Simulation summary

Calculations on SrAg2Zn2 in I4/mmm with r²SCAN yield an energy above the hull (EAH) of 63 meV/atom, a cohesive energy per atom of 2.28 eV/atom, an electronic density of states at the Fermi level N(E<sub>F</sub>) of 0.47 per eV per atom, a bare Sommerfeld coefficient of 5.50 mJ/(mol K²) and a ρ of 6.56 g/cm^3.
Calculations on Ca2YbReO6 in P21/c with r²SCAN yield an energy above the hull (EAH) of 11 meV/atom, a cohesive energy per atom of 5.91 eV/atom, an electronic density of states at the Fermi level N(E<sub>F</sub>) of 0.25 per eV per atom, a bare Sommerfeld coefficient of 5.8 mJ/(mol K²), a ρ of 7.01 g/cm^3 and a formation enthalpy with spin-orbit coupling of -2.838 eV/atom.
With r²SCAN, we obtain for V<sub>4</sub>Sn<sub>2</sub>CN in P-3m1, trigonal an energy above the hull (EAH) of 85 meV/atom, a cohesive energy per atom of 5.25 eV/atom, an electronic density of states at the Fermi level N(E<sub>F</sub>) of 0.53 per eV per atom, a bare Sommerfeld coefficient of 10.00 mJ/(mol K²), a ρ of 7.11 g/cm^3 and a formation enthalpy with spin-orbit coupling of -0.546 eV/atom.
Calculations on Y2Cu6Zn in P-3m1 with r²SCAN yield an energy above the hull (EAH) of 60 meV/atom, a cohesive energy per atom of 3.86 eV/atom, an electronic density of states at the Fermi level N(E<sub>F</sub>) of 0.49 per eV per atom, a bare Sommerfeld coefficient of 10.35 mJ/(mol K²) and a ρ of 7.31 g/cm^3.
With r²SCAN, we obtain for CeNd<sub>5</sub>N<sub>6</sub> in C2/m, monoclinic an energy above the hull (EAH) of 0.0 meV/atom, an electronic density of states at the Fermi level N(E<sub>F</sub>) of 0.24 per eV per atom, a bare Sommerfeld coefficient of 6.7 mJ/(mol K²) and a ρ of 7.77 g/cm^3.
With r²SCAN, we obtain for CuZr4S8 in F-43m an energy above the hull (EAH) of 0.0 meV/atom, a cohesive energy per atom of 5.53 eV/atom, an electronic density of states at the Fermi level N(E<sub>F</sub>) of 0.28 per eV per atom, a bare Sommerfeld coefficient of 8.6 mJ/(mol K²) and a ρ of 4.02 g/cm^3.
With r²SCAN, we obtain for Sr<sub>2</sub>Pt<sub>2</sub>Si in C2/c, monoclinic an energy above the hull (EAH) of 62 meV/atom, a cohesive energy per atom of 4.88 eV/atom, an electronic density of states at the Fermi level N(E<sub>F</sub>) of 0.40 per eV per atom, a bare Sommerfeld coefficient of 4.75 mJ/(mol K²), a ρ of 8.55 g/cm^3 and a formation enthalpy with spin-orbit coupling of -0.932 eV/atom.
With r²SCAN, we obtain for Sc<sub>2</sub>CoRu in Fm-3m, cubic an energy above the hull (EAH) of 24 meV/atom, a cohesive energy per atom of 5.20 eV/atom, an electronic density of states at the Fermi level N(E<sub>F</sub>) of 0.70 per eV per atom, a bare Sommerfeld coefficient of 6.60 mJ/(mol K²) and a ρ of 6.49 g/cm^3.
Calculations on SrCoIn<sub>5</sub> in P4/mmm, tetragonal with r²SCAN yield an energy above the hull (EAH) of 89 meV/atom, a cohesive energy per atom of 2.85 eV/atom, an electronic density of states at the Fermi level N(E<sub>F</sub>) of 0.36 per eV per atom, a bare Sommerfeld coefficient of 5.95 mJ/(mol K²) and a ρ of 7.16 g/cm^3.
Calculations on MgRhGe in I4/mmm, tetragonal with r²SCAN yield an energy above the hull (EAH) of 37 meV/atom, a cohesive energy per atom of 4.25 eV/atom, an electronic density of states at the Fermi level N(E<sub>F</sub>) of 0.21 per eV per atom, a bare Sommerfeld coefficient of 1.50 mJ/(mol K²) and a ρ of 6.52 g/cm^3.
Calculations on Sc<sub>4</sub>C<sub>2</sub>BiSb in P-6m2, hexagonal with r²SCAN yield an energy above the hull (EAH) of 2 meV/atom, a cohesive energy per atom of 5.35 eV/atom, an electronic density of states at the Fermi level N(E<sub>F</sub>) of 0.27 per eV per atom, a bare Sommerfeld coefficient of 5.12 mJ/(mol K²), a ρ of 6.03 g/cm^3 and a formation enthalpy with spin-orbit coupling of -0.819 eV/atom.
With r²SCAN, we obtain for Y<sub>2</sub>Sc<sub>3</sub> in I4/mmm, tetragonal an energy above the hull (EAH) of 79 meV/atom, a cohesive energy per atom of 3.99 eV/atom, an electronic density of states at the Fermi level N(E<sub>F</sub>) of 0.89 per eV per atom, a bare Sommerfeld coefficient of 10.50 mJ/(mol K²) and a ρ of 3.62 g/cm^3.
Calculations on Mg<sub>4</sub>In<sub>4</sub>Sn<sub>5</sub> in I4/m, tetragonal with r²SCAN yield an energy above the hull (EAH) of 120 meV/atom, a cohesive energy per atom of 2.52 eV/atom, an electronic density of states at the Fermi level N(E<sub>F</sub>) of 0.42 per eV per atom, a bare Sommerfeld coefficient of 13.0 mJ/(mol K²), a ρ of 5.96 g/cm^3 and a formation enthalpy with spin-orbit coupling of 0.001 eV/atom.
Calculations on Ag<sub>3</sub>NiCl<sub>6</sub> in R-3, rhombohedral with r²SCAN+U yield an energy above the hull (EAH) of 57 meV/atom, an electronic density of states at the Fermi level N(E<sub>F</sub>) of 0.38 per eV per atom, a bare Sommerfeld coefficient of 9.0 mJ/(mol K²) and a ρ of 4.44 g/cm^3.
With r²SCAN, we obtain for Ir<sub>4</sub>Pt in I4/m, tetragonal an energy above the hull (EAH) of 51 meV/atom, a cohesive energy per atom of 6.78 eV/atom, an electronic density of states at the Fermi level N(E<sub>F</sub>) of 0.99 per eV per atom, a bare Sommerfeld coefficient of 11.70 mJ/(mol K²), a ρ of 22.22 g/cm^3 and a formation enthalpy with spin-orbit coupling of 0.048 eV/atom.
With r²SCAN, we obtain for ZrTi<sub>2</sub>Al<sub>2</sub> in P4/mbm, tetragonal an energy above the hull (EAH) of 60 meV/atom, a cohesive energy per atom of 4.81 eV/atom, an electronic density of states at the Fermi level N(E<sub>F</sub>) of 0.71 per eV per atom, a bare Sommerfeld coefficient of 8.40 mJ/(mol K²) and a ρ of 4.44 g/cm^3.
Calculations on Ca<sub>3</sub>PdZn<sub>2</sub> in Pnma, orthorhombic with r²SCAN yield an energy above the hull (EAH) of 16 meV/atom, a cohesive energy per atom of 2.63 eV/atom, an electronic density of states at the Fermi level N(E<sub>F</sub>) of 0.64 per eV per atom, a bare Sommerfeld coefficient of 9.00 mJ/(mol K²) and a ρ of 3.80 g/cm^3.
Calculations on La<sub>6</sub>NiAu<sub>2</sub> in P2<sub>1</sub>/c, monoclinic with r²SCAN yield an energy above the hull (EAH) of 43 meV/atom, a cohesive energy per atom of 4.35 eV/atom, an electronic density of states at the Fermi level N(E<sub>F</sub>) of 1.07 per eV per atom, a bare Sommerfeld coefficient of 22.77 mJ/(mol K²), a ρ of 7.51 g/cm^3 and a formation enthalpy with spin-orbit coupling of -0.465 eV/atom.
With r²SCAN, we obtain for LaMnSi in P4/nmm, tetragonal an energy above the hull (EAH) of 0.0 meV/atom, a cohesive energy per atom of 4.55 eV/atom, an electronic density of states at the Fermi level N(E<sub>F</sub>) of 0.32 per eV per atom, a bare Sommerfeld coefficient of 2.28 mJ/(mol K²) and a ρ of 5.54 g/cm^3.
Calculations on MgNb<sub>2</sub>Ni<sub>9</sub> in P4/mmm, tetragonal with r²SCAN yield an energy above the hull (EAH) of 15 meV/atom, a cohesive energy per atom of 4.92 eV/atom, an electronic density of states at the Fermi level N(E<sub>F</sub>) of 0.21 per eV per atom, a bare Sommerfeld coefficient of 6.0 mJ/(mol K²) and a ρ of 8.57 g/cm^3.
With r²SCAN, we obtain for Y<sub>4</sub>Rh in Pm, monoclinic an energy above the hull (EAH) of 27 meV/atom, a cohesive energy per atom of 4.77 eV/atom, an electronic density of states at the Fermi level N(E<sub>F</sub>) of 0.95 per eV per atom, a bare Sommerfeld coefficient of 11.20 mJ/(mol K²) and a ρ of 5.25 g/cm^3.
Calculations on Mg8Pt2Ge in Immm with r²SCAN yield an energy above the hull (EAH) of 67 meV/atom, a cohesive energy per atom of 3.11 eV/atom, an electronic density of states at the Fermi level N(E<sub>F</sub>) of 0.35 per eV per atom, a bare Sommerfeld coefficient of 9.1 mJ/(mol K²), a ρ of 5.34 g/cm^3 and a formation enthalpy with spin-orbit coupling of -0.468 eV/atom.
Calculations on ScSb2 in Pnma with r²SCAN yield an energy above the hull (EAH) of 88 meV/atom, a cohesive energy per atom of 3.70 eV/atom, an electronic density of states at the Fermi level N(E<sub>F</sub>) of 0.47 per eV per atom, a bare Sommerfeld coefficient of 3.36 mJ/(mol K²), a ρ of 6.47 g/cm^3 and a formation enthalpy with spin-orbit coupling of -0.660 eV/atom.
With r²SCAN, we obtain for monoclinic LaCu<sub>6</sub> an energy above the hull (EAH) of 11 meV/atom, a cohesive energy per atom of 4.01 eV/atom, an electronic density of states at the Fermi level N(E<sub>F</sub>) of 0.42 per eV per atom, a bare Sommerfeld coefficient of 6.93 mJ/(mol K²) and a ρ of 8.28 g/cm^3. Experimentally, LaCu6 (phase not stated) has a Sommerfeld coefficient of 7.7 mJ/(mol K²).